## Mn2FeAg3 (space group P4/nmm)
r2SCAN results
cell volume V (12 atoms): 185.5 Å³

## Sr3Si2As4 (space group C2/c)
r2SCAN results
cell volume V (Z = 4): 977.8 Å³

## SnH3Br (space group Pmn21)
rev-vdW-DF2 results
conventional cell volume: 192.8 Å³
number of atoms in the cell: 10
volume per atom: 19.29 Å³

## Pt2Ir2GeSi3 (space group Pm)
PBEsol results
volume of the conventional unit cell: 119.6 Å³
number of formula units Z: 1
volume per atom: 14.95 Å³